DFT results

| formula | symmetry | case | functional | remark | result |
|---|---|---|---|---|---|
| PtSe2 | Cmcm | - | r²SCAN | - | states at the Fermi level per eV per atom of its element (Pt 5d) 0.24; states at the Fermi level per eV per atom of its element (Se 4p) 0.28 |
| BaPt2Sn2 | P4/nmm | - | r²SCAN | - | resistivity times mean free path along worst axis 46.1 ×10⁻¹⁶ Ω m² |
| Tl3Bi2PuSe6 | C2/m | - | r2SCAN+rVV10 | - | electron density of states mass 0.60 m_e; effective density of conduction states at 300 K 1.2e+19 per cm³; distance to the next conduction band of its spin 0.18 eV; hole density of states mass 17 m_e; effective density of valence states at 300 K 1.7e+21 per cm³; distance to the next valence band of its spin 0.08 eV |
| Bi4In2S9 | P-3c1 | - | r2SCAN+SOC | The undoped crystal's own electrons and holes change the coefficient by 10 μV/K or more up to 10¹⁸ per cm³ at 600 K and up to 10¹⁹ at 900 K, and the second set's often at heavier doping and lower temperature too. Those values hang on the gap, and on giving electrons and holes the same relaxation time. r2SCAN usually makes a gap too narrow. HSE06 gives these bands a gap of 0.86 eV | undoped carriers of each sign (300 K) 6.3e+13 per cm³; undoped carriers of each sign (600 K) 8.3e+16 per cm³; undoped carriers of each sign (900 K) 1.4e+18 per cm³ |
| TaIrNi2 | P4/mmm | - | SevenNet-l3i5 (machine-learned potential) | - | lowest optical phonon at the zone centre (negative if imaginary) 92.18 cm⁻¹ |
| Sr2Al6O11 | Pnnm | - | r²SCAN | - | rms displacement along one axis at 298 K (Sr) 0.092 Å; rms displacement along one axis at 298 K (Al) 0.064 Å; rms displacement along one axis at 298 K (O) 0.083 Å |
| HfNbC2 | R-3m | spin-orbit: if heavy | the bands' velocities (r2SCAN, with PBEsol's spin-orbit correction) | - | plasma energy in r2SCAN, with any correction for spin-orbit coupling 5.83 eV |
| Cs3OAt | P6_3/mmc | - | r2SCAN+SOC | - | r2SCAN gap with the coupling 1.91 eV |